DFT results

compound & symmetry & functional & remark & result \\
\hline
La$_{2}$Sc$_{4}$As$_{2}$S & No. 8 & PET-OMat-S (machine-learned potential) & - & unit cell volume 435.5 Å³; number of atoms in the cell 18; volume per atom 24.19 Å³ \\
La$_{2}$YGe & No. 123 & PBEsol & - & unit cell volume (4 atoms) 105.8 Å³; volume per atom 26.45 Å³ \\
Mg6Zn3Cd & Cm & PBEsol & doubtful: it relaxed to a cell whose proportions differ from the given one's by over 8% & unit cell volume 395.6 Å³; number of atoms in the cell 20; volume per atom 19.78 Å³ \\
MgRu$_{2}$Si$_{2}$ & No. 139 & r²SCAN & - & unit cell volume 156.6 Å³; number of formula units Z 2 \\
Hf2Cr4Zn3C3 & C2/c & r²SCAN & - & unit cell volume 597.6 Å³; number of atoms in the cell 48 \\
Cs$_{10}$Mg$_{7}$Zn$_{3}$As$_{10}$ & No. 115 & r2SCAN+rVV10 & - & unit cell volume 879.3 Å³; number of formula units Z 1 \\
AgBiCl$_{6}$ & No. 148 & r²SCAN & - & unit cell volume (hexagonal axes) 649.4 Å³; number of atoms in the cell 24 \\
Sr$_{2}$O(CN$_{2}$) & No. 166 & r2SCAN+rVV10 & - & unit cell volume (hexagonal axes, 18 atoms) 300.2 Å³ \\
KAuO$_{2}$ (potassium aurate) & No. 63 & PET-MAD-S 1.6+D3(BJ) (machine-learned potential) & - & unit cell volume (Z = 4) 297.2 Å³; volume per atom 18.57 Å³ \\
FeAl & Pm-3m & revPBE+D3 & - & unit cell volume 22.72 Å³; number of formula units Z 1; volume per atom 11.36 Å³ \\
GeCdZn$_{4}$O$_{6}$ & No. 146 & CHGNet 0.3.0 (machine-learned potential) & - & unit cell volume (hexagonal axes) 479.3 Å³; number of atoms in the cell 36; volume per atom 13.31 Å³ \\
UCuSb$_{2}$ & No. 129 & LDA & - & unit cell volume (Z = 2) 167.0 Å³ \\
In$_{2}$SnTe$_{5}$ & No. 1 & PBEsol & - & unit cell volume 300.1 Å³; number of formula units Z 1; volume per atom 37.51 Å³ \\
Ag$_{2}$CdSiO$_{4}$ & No. 121 & r²SCAN & - & unit cell volume 226.1 Å³; number of formula units Z 2 \\
KCdTlCl$_{6}$ & No. 149 & PBEsol & - & unit cell volume (Z = 1) 269.3 Å³; volume per atom 29.92 Å³ \\
RbCu2VTe4 & Ama2 & r²SCAN & - & unit cell volume (32 atoms) 985.3 Å³ \\
Mg$_{2}$AlNbO$_{6}$ & No. 146 & r²SCAN & - & unit cell volume (hexagonal axes, Z = 3) 305.4 Å³; volume per atom 10.18 Å³ \\
NaAgSc$_{2}$Te$_{4}$ & No. 123 & PET-OMAD-S (machine-learned potential) & - & unit cell volume (8 atoms) 205.0 Å³ \\
Zn$_{3}$Ga$_{5}$ & No. 166 & HISS & - & unit cell volume (hexagonal axes) 408.1 Å³; number of formula units Z 3 \\
ZrMoH & No. 38 & revPBE & - & unit cell volume (6 atoms) 81.54 Å³; volume per atom 13.59 Å³ \\
Au$_{2}$TaF$_{3}$ & No. 166 & r²SCAN & - & unit cell volume (hexagonal axes) 742.7 Å³; number of formula units Z 6 \\
Ca$_{2}$CuO$_{3}$ (dicalcium cuprate) & No. 71 & r2SCAN+U & - & unit cell volume 149.2 Å³; number of atoms in the cell 12; volume per atom 12.43 Å³ \\
TaNb2As5 & Cmc21 & PBEsol & - & unit cell volume 591.2 Å³; number of formula units Z 4 \\
C$_{2}$SF$_{6}$ & No. 11 & r2SCAN+rVV10 & - & unit cell volume 234.0 Å³; number of atoms in the cell 18 \\
Mg2AgH5 & Cmcm & PBE0-1/3 & - & unit cell volume (32 atoms) 349.2 Å³ \\
α-lead monoxide & No. 129 & rev-vdW-DF2 & - & unit cell volume (Z = 2) 81.95 Å³ \\
PtZn & No. 194 & PBEsol & - & unit cell volume (4 atoms) 66.09 Å³ \\
GaAs$_{5}$Se$_{6}$Te$_{3}$ & No. 156 & HSE06+D3 & - & unit cell volume (15 atoms) 362.3 Å³ \\
Ba2CaS3 & Immm & SOGGA11 & - & unit cell volume (Z = 2) 362.3 Å³ \\
Au2Cu3 & R-3m & EAM (force field) & - & unit cell volume (hexagonal axes) 222.6 Å³; number of atoms in the cell 15; volume per atom 14.84 Å³ \\
CaIrNiSi$_{2}$ & No. 119 & HSE06 & - & unit cell volume 157.5 Å³; number of atoms in the cell 10 \\
ScIr(BO3)2 & R-3 & r²SCAN & - & unit cell volume (hexagonal axes) 289.2 Å³; number of formula units Z 3; volume per atom 9.640 Å³ \\